Calculated properties

r2SCAN+U run on monoclinic CoNiCa2Si4O12 (C2, No. 5) finished: heat capacity at 50 K and constant volume = 32 J/(mol K), heat capacity at 100 K and constant volume = 120 J/(mol K), heat capacity at 200 K and constant volume = 256 J/(mol K), heat capacity at 298 K and constant volume = 336 J/(mol K), heat capacity at 600 K and constant volume = 438 J/(mol K), heat capacity at 1000 K and constant volume = 474 J/(mol K)
r²SCAN run on oP10-CrB4 finished: heat capacity at 50 K and constant volume = 0.5 J/(mol K), heat capacity at 100 K and constant volume = 8.5 J/(mol K), heat capacity at 200 K and constant volume = 40.5 J/(mol K), heat capacity at 298 K and constant volume = 68.5 J/(mol K), heat capacity at 600 K and constant volume = 105.0 J/(mol K), heat capacity at 1000 K and constant volume = 117.0 J/(mol K)
r2SCAN+U run on betaII-FeLi2SiO4 finished: heat capacity at 50 K and constant volume = 12.8 J/(mol K), heat capacity at 100 K and constant volume = 42.4 J/(mol K), heat capacity at 200 K and constant volume = 100.0 J/(mol K), heat capacity at 298 K and constant volume = 136.0 J/(mol K), heat capacity at 600 K and constant volume = 177.6 J/(mol K), heat capacity at 1000 K and constant volume = 191.2 J/(mol K)
r²SCAN run on tetragonal Fe2YGe2 (I4/mmm, No. 139) finished: heat capacity at 50 K and constant volume = 30.0 J/(mol K), heat capacity at 100 K and constant volume = 74.5 J/(mol K), heat capacity at 200 K and constant volume = 107.5 J/(mol K), heat capacity at 298 K and constant volume = 116.5 J/(mol K), heat capacity at 600 K and constant volume = 122.5 J/(mol K), heat capacity at 1000 K and constant volume = 124.0 J/(mol K)
r²SCAN run on orthorhombic SnCoCuS4 (Imma, No. 74) finished: heat capacity at 50 K and constant volume = 30.1 J/(mol K), heat capacity at 100 K and constant volume = 79.8 J/(mol K), heat capacity at 200 K and constant volume = 135.8 J/(mol K), heat capacity at 298 K and constant volume = 154.7 J/(mol K), heat capacity at 600 K and constant volume = 169.4 J/(mol K), heat capacity at 1000 K and constant volume = 172.9 J/(mol K)
r²SCAN run on rhombohedral AlGaO3 (R32, No. 155) finished: heat capacity at 50 K and constant volume = 4.5 J/(mol K), heat capacity at 100 K and constant volume = 22.0 J/(mol K), heat capacity at 200 K and constant volume = 61.0 J/(mol K), heat capacity at 298 K and constant volume = 85.5 J/(mol K), heat capacity at 600 K and constant volume = 112.5 J/(mol K), heat capacity at 1000 K and constant volume = 120.0 J/(mol K)
r²SCAN run on rhombohedral Co3Fe3Si2 (R3m, No. 160) finished: heat capacity at 50 K and constant volume = 14.4 J/(mol K), heat capacity at 100 K and constant volume = 75.2 J/(mol K), heat capacity at 200 K and constant volume = 149.6 J/(mol K), heat capacity at 298 K and constant volume = 174.4 J/(mol K), heat capacity at 600 K and constant volume = 192.8 J/(mol K), heat capacity at 1000 K and constant volume = 196.8 J/(mol K)
r²SCAN run on triclinic Bi2La4O9 (P1, No. 1) finished: heat capacity at 50 K and constant volume = 86 J/(mol K), heat capacity at 100 K and constant volume = 176 J/(mol K), heat capacity at 200 K and constant volume = 278 J/(mol K), heat capacity at 298 K and constant volume = 321 J/(mol K), heat capacity at 600 K and constant volume = 358 J/(mol K), heat capacity at 1000 K and constant volume = 369 J/(mol K)